Crystal, Space group, Method, Result
Hf2ZrSi2, No. 127, r²SCAN, interband ε2 (0.5 eV) 57; interband ε2 (0.75 eV) 34; interband ε2 (1 eV) 26; interband ε2 (1.25 eV) 18; interband ε2 (1.5 eV) 19; interband ε2 (2 eV) 19
Sr2Pt2GaSn3, No. 8, r²SCAN, interband ε2 (3 eV) 13; interband ε2 (5 eV) 5.9
VMoCr2, No. 225, r²SCAN, interband ε2 (0.5 eV) 43; interband ε2 (0.75 eV) 24; interband ε2 (1 eV) 23; interband ε2 (1.25 eV) 22; interband ε2 (1.5 eV) 20; interband ε2 (2 eV) 33
MgIrSn, Pnma, r²SCAN, interband ε2 (3 eV) 10; interband ε2 (5 eV) 7.0
LaHfRh2, No. 123, r²SCAN, interband ε2 (3 eV) 10; interband ε2 (5 eV) 11
NdZn5, No. 191, r²SCAN, interband ε2 (3 eV) 21; interband ε2 (5 eV) 7.3
YAu2ZnAl, I-4m2, r²SCAN, interband ε2 (3 eV) 10; interband ε2 (5 eV) 7.2
Pd7Pt2Ga2, No. 44, r²SCAN, interband ε2 (3 eV) 12; interband ε2 (5 eV) 5.1
Y4AgSe2S, No. 10, r²SCAN, interband ε2 (3 eV) 5.0; interband ε2 (5 eV) 5.8
Ni2CuGe4, R-3m, r²SCAN, interband ε2 (3 eV) 16; interband ε2 (5 eV) 9.2
V3Fe2, No. 123, r²SCAN, interband ε2 (0.5 eV) 86; interband ε2 (0.75 eV) 53; interband ε2 (1 eV) 37; interband ε2 (1.25 eV) 32; interband ε2 (1.5 eV) 27; interband ε2 (2 eV) 21
Hf4CN, No. 74, r²SCAN, interband ε2 (0.5 eV) 50; interband ε2 (0.75 eV) 50; interband ε2 (1 eV) 33; interband ε2 (1.25 eV) 24; interband ε2 (1.5 eV) 19; interband ε2 (2 eV) 16